DFT results

| Compound | Space group | Method | Result |
|---|---|---|---|
| RuZrSc2 | Imm2, #44 | r²SCAN | mean Sc Bader volume 13.1 Å3; mean Zr Bader volume 24.0 Å3; mean Ru Bader volume 31.2 Å3 |
| Al6RuFe5 | P2/m, #10 | r²SCAN | mean Fe Bader volume 17.3 Å3; mean Ru Bader volume 25.5 Å3; mean Al Bader volume 6.3 Å3 |
| C14H12CdO7 | Ima2 | r²SCAN+rVV10 | mean Cd Bader volume 14.2 Å3; mean H Bader volume 5.0 Å3; mean C Bader volume 10.1 Å3; mean O Bader volume 16.4 Å3 |
| Pd3Sc2Si4 | Cmce, #64 | r²SCAN | mean Sc Bader volume 11.2 Å3; mean Pd Bader volume 18.6 Å3; mean Si Bader volume 15.4 Å3 |
| Li3SbS4 (lithium tetrathioantimonate) | I-42m, #121 | r²SCAN | mean Li Bader volume 3.7 Å3; mean Sb Bader volume 19.1 Å3; mean S Bader volume 36.0 Å3 |
| AgCeI6 | P-1, #2 | r²SCAN+rVV10 | mean Ag Bader volume 19.7 Å3; mean Ce Bader volume 20.0 Å3; mean I Bader volume 47.3 Å3 |
| NiPbSr3O6 | R-3c, #167 | r²SCAN+U | mean Sr Bader volume 16.1 Å3; mean Pb Bader volume 15.5 Å3; mean Ni Bader volume 8.6 Å3; mean O Bader volume 13.7 Å3 |
| Pb7Bi4Se13 | C2/m | r²SCAN+rVV10 | mean Pb Bader volume 26.0 Å3; mean Bi Bader volume 24.1 Å3; mean Se Bader volume 32.3 Å3 |
| Ti3Se2S4 | P3m1 | r²SCAN+rVV10 | mean Ti Bader volume 8.9 Å3; mean Se Bader volume 27.4 Å3; mean S Bader volume 25.1 Å3 |
| Rh2NiBa | R3m, #160 | r²SCAN | mean Ba Bader volume 28.4 Å3; mean Ni Bader volume 16.2 Å3; mean Rh Bader volume 22.2 Å3 |
| V2AgLiO4F4 | P2/c, #13 | r²SCAN | mean Li Bader volume 3.1 Å3; mean Ag Bader volume 16.5 Å3; mean V Bader volume 6.5 Å3; mean O Bader volume 12.7 Å3; mean F Bader volume 13.3 Å3 |
| RbNaZnBr4 | P21/m | r²SCAN+rVV10 | mean Rb Bader volume 28.9 Å3; mean Na Bader volume 10.4 Å3; mean Zn Bader volume 13.2 Å3; mean Br Bader volume 40.8 Å3 |
| Ag6SnBi | P-6m2 | r²SCAN | mean Ag Bader volume 18.5 Å3; mean Sn Bader volume 22.2 Å3; mean Bi Bader volume 24.3 Å3 |
| Bi2Mg | Cmcm, #63 | r²SCAN+rVV10 | mean Mg Bader volume 7.7 Å3; mean Bi Bader volume 38.1 Å3 |
| IrNd3 | Pnma, #62 | r²SCAN | mean Nd Bader volume 28.2 Å3; mean Ir Bader volume 34.9 Å3 |
| Zn3Ag2Cu | Cmmm, #65 | r²SCAN | mean Cu Bader volume 13.3 Å3; mean Ag Bader volume 17.5 Å3; mean Zn Bader volume 12.9 Å3 |
| GaPtPd2 | Fmmm, #69 | r²SCAN | mean Pd Bader volume 15.4 Å3; mean Pt Bader volume 17.6 Å3; mean Ga Bader volume 10.9 Å3 |
| GaZnMg | P-6m2, #187 | r²SCAN | mean Mg Bader volume 6.5 Å3; mean Zn Bader volume 21.2 Å3; mean Ga Bader volume 24.6 Å3 |
| Pd3Ag4Au4 | Immm | r²SCAN | mean Pd Bader volume 15.9 Å3; mean Ag Bader volume 15.6 Å3; mean Au Bader volume 18.2 Å3 |
| NaPrTiO4 | P4/nmm | r²SCAN | mean Na Bader volume 9.0 Å3; mean Pr Bader volume 16.4 Å3; mean Ti Bader volume 7.1 Å3; mean O Bader volume 14.7 Å3 |
| C8H21NO4S | P-1, #2 | r²SCAN+rVV10 | mean C Bader volume 8.6 Å3; mean H Bader volume 5.9 Å3; mean O Bader volume 17.0 Å3; mean N Bader volume 10.0 Å3; mean S Bader volume 3.7 Å3 |
| BiGdLi4O6 | C2, #5 | r²SCAN | mean Li Bader volume 3.3 Å3; mean Gd Bader volume 14.3 Å3; mean Bi Bader volume 12.3 Å3; mean O Bader volume 16.1 Å3 |
| AmBiCaSrO6 | P-1, #2 | r²SCAN | mean Sr Bader volume 16.6 Å3; mean Ca Bader volume 12.8 Å3; mean Bi Bader volume 17.0 Å3; mean Am Bader volume 14.7 Å3; mean O Bader volume 15.0 Å3 |
| C15H12Br2O | Cc, #9 | r²SCAN+rVV10 | mean C Bader volume 10.5 Å3; mean H Bader volume 6.3 Å3; mean O Bader volume 17.3 Å3; mean Br Bader volume 37.2 Å3 |